DFT results

BaIrO5Sr2 (space group Immm) was studied in r2SCAN, where its volume of the conventional unit cell equals 273.4 Å³ and its number of formula units Z equals 2.

Ca4MnO5 (space group I4/m) was studied in r2SCAN+U, where its volume of the conventional unit cell equals 263.8 Å³ and its number of formula units Z equals 2.

Within r2SCAN, Fe5Ni3 (space group Cmmm) is found to have a unit cell volume (16 atoms) of 183.0 Å³.

Within WC, NiFe (space group Pm-3m) is found to have a unit cell volume of 22.41 Å³ and a number of atoms in the cell of 2.

Within PET-OMAD-S (machine-learned potential), Ge3LaNi (space group I4mm) is found to have a unit cell volume (10 atoms) of 182.6 Å³.

CdPb4Se5 (space group I4/mmm) was studied in AM05, where its cell volume V (Z = 2) equals 552.2 Å³.

Ag2Te (space group Cmcm) was studied in HSE06, where its unit cell volume equals 340.1 Å³ and its number of formula units Z equals 4.

calcium silicofluoride (space group R-3) was studied in PBE, where its unit cell volume (hexagonal axes, 24 atoms) equals 370.3 Å³ and its volume per atom equals 15.43 Å³.

Within r2SCAN, Ag2Nb5 (space group I4/mmm) is found to have a unit cell volume of 249.7 Å³, a number of atoms in the cell of 14 and a volume per atom of 17.84 Å³.

CaCuAs (space group P63/mmc) was studied in r2SCAN, where its volume of the unit cell (6 atoms) equals 119.0 Å³.

Within r2SCAN, Ag2CeSi2 (space group I4/mmm) is found to have a cell volume V (Z = 2) of 192.6 Å³ and a volume per atom of 19.26 Å³.

Within r2SCAN, Ir2AuSi2 (space group I4/mmm) is found to have a cell volume V (Z = 2) of 153.1 Å³.

Within r2SCAN, NbO4Rh (space group Cmm2) is found to have a volume of the conventional unit cell of 134.4 Å³ and a number of formula units Z of 2.

Within PET-OMat-S (machine-learned potential), Al5Ga3N8 (space group C222) is found to have a unit cell volume of 285.0 Å³, a number of formula units Z of 2 and a volume per atom of 8.906 Å³.

La2Te5V (space group P4/mmm) was studied in r2SCAN+rVV10, where its unit cell volume equals 242.5 Å³ and its number of formula units Z equals 1.

Within r2SCANh, AsGeNaO5 (space group C2/c) is found to have a cell volume of 350.7 Å³ and a number of atoms in the cell of 32.

F5GaNa2 (space group P4/mmm) was studied in PBEsol+D3(BJ), where its volume of the conventional unit cell (8 atoms) equals 114.4 Å³ and its volume per atom equals 14.30 Å³.

YGe3 (space group Cmcm) was studied in PBEsol, where its unit cell volume equals 320.2 Å³ and its number of formula units Z equals 4.

Within r2SCAN, CNi2 (space group R-3m) is found to have a unit-cell volume (hexagonal axes) of 168.1 Å³, a number of atoms in the cell of 18 and a volume per atom of 9.340 Å³.

PbSe4 (space group P2_12_12_1) was studied in r2SCAN+rVV10, where its volume of the unit cell (Z = 4) equals 566.0 Å³.

Ir2WTe6 (space group Cm) was studied in r2SCAN+rVV10, where its cell volume (18 atoms) equals 456.1 Å³.

CdZnS2 (space group P3m1) was studied in PBEsol, where its unit cell volume (4 atoms) equals 87.57 Å³.

S4SnW (space group Pmma) was studied in PBEsol (remark: doubtful: the cells may differ in a second way, such as a distortion that only some of them made, so their differences needn't come from the stated change), where its unit cell volume equals 243.0 Å³ and its number of formula units Z equals 2.

Mo2ReS8Ta (space group P3m1) was studied in PBE+D3(BJ), where its unit-cell volume (Z = 1) equals 210.4 Å³.

BiCsNa2Se4 (space group I-42m) was studied in PBEsol, where its cell volume equals 538.4 Å³ and its number of formula units Z equals 2.

NiSn (space group P6_3/mmc) was studied in LDA, where its unit-cell volume equals 65.35 Å³, its number of formula units Z equals 2 and its volume per atom equals 16.34 Å³.

Within r2SCAN, Cd5S4Se (space group I-4) is found to have a unit-cell volume (20 atoms) of 520.6 Å³.

HfPb2GeO8 (space group Cmm2) was studied in PBEsol, where its volume of the conventional unit cell equals 297.9 Å³ and its number of atoms in the cell equals 24.

Ag2GeInSr (space group Imm2) was studied in PBEsol, where its volume of the unit cell equals 225.9 Å³ and its number of atoms in the cell equals 10.

Within PBE, MgO4Zn3 (space group Cm) is found to have a volume of the unit cell of 197.0 Å³ and a number of formula units Z of 2.

Within r2SCAN, ThCr2Si2-type As2BaPd2 (space group I4/mmm) is found to have a volume of the conventional unit cell of 212.8 Å³ and a number of atoms in the cell of 10.

Mo2CoB4 (space group Immm) was studied in r2SCAN, where its unit-cell volume (Z = 2) equals 129.5 Å³ and its volume per atom equals 9.250 Å³.